First-principles data

W5Mo2N7 (P-6m2) by PBEsol -> cell volume (14 atoms) 140.9 Å³, volume per atom 10.07 Å³